Calculated properties

O8 Sn5 (P42/m) by r²SCAN => unit-cell volume (Z = 2) 373.6 Å³, volume per atom 14.37 Å³
Hf3Ta3Al6C10 (P-3m1) by SevenNet-l3i5 (machine-learned potential) => conventional cell volume (Z = 1) 255.7 Å³
Ca3 Ge2 Mn3 Sn1 (P4/nmm) by PBE => unit cell volume (18 atoms) 399.6 Å³
hcp Pd (P63/mmc) by PBE => unit cell volume (2 atoms) 30.86 Å³
Ca2 Si1 Te4 (Cmmm) by PBEsol => conventional cell volume 462.1 Å³, number of atoms in the cell 14
Ca2 O6 Sb1 Ta1 (I4/m) by PBE => unit cell volume 279.2 Å³, number of formula units Z 2, volume per atom 13.96 Å³
Zr2AuIn3 (R-3m) by MS2 => unit cell volume (hexagonal axes) 373.2 Å³, number of formula units Z 3
As2 Ba1 Mg1 Sr1 (Cmc21) by PBEsol => volume of the unit cell 592.1 Å³, number of formula units Z 4
Cu3 Ga4 Ru1 Y2 (P-4m2) by r²SCAN => cell volume (Z = 1) 169.1 Å³, volume per atom 16.91 Å³
In18 Mo2 O36 Se1 (P-3) by HSE06 => volume of the unit cell 689.7 Å³, number of formula units Z 1
In1 N5 Sc4 (C2/m) by PBEsol => unit cell volume 229.5 Å³, number of formula units Z 2
Cd1 Mg3 Po4 (P-43m) by r2SCAN+rVV10 => unit cell volume 293.5 Å³, number of atoms in the cell 8
C1 N1 Ti3 (P3m1) by r2SCAN+rVV10 => conventional cell volume (Z = 1) 57.95 Å³
Au1 Ti1 Zn2 (P4/mmm) by LDA => conventional cell volume (4 atoms) 59.21 Å³, volume per atom 14.80 Å³
B1 Be1 Co1 Ni1 (F-43m) by r²SCAN => unit cell volume (Z = 4) 128.3 Å³
Mo2ZrTiSi4 (Pm) by r²SCAN => volume of the unit cell 120.4 Å³, number of formula units Z 1
YMgTiN3 (Pnma) by r²SCAN => volume of the conventional unit cell 324.2 Å³, number of formula units Z 4
Rb2PtGe2 (P-3m1) by PBE => unit cell volume (Z = 1) 218.3 Å³
β-WB (Cmcm) by r²SCAN => unit-cell volume (Z = 4) 82.80 Å³, volume per atom 10.35 Å³
Cu2 Ru1 W1 (I4/mmm) by r2SCAN+rVV10 => volume of the unit cell 104.4 Å³, number of formula units Z 2, volume per atom 13.04 Å³
Ga7 N10 Zr3 (R3m) by r²SCAN => unit cell volume (hexagonal axes) 703.2 Å³, number of atoms in the cell 60
spinel ZnAl2S4 by r²SCAN => conventional cell volume 1005 Å³, number of atoms in the cell 56, volume per atom 17.94 Å³
Hf2 S1 Se2 Te1 (P3m1) by SCAN+rVV10 => unit cell volume (6 atoms) 153.5 Å³, volume per atom 25.59 Å³
Ag4 Au5 Cu2 (Pbam) by r²SCAN => unit-cell volume 363.0 Å³, number of formula units Z 2, volume per atom 16.50 Å³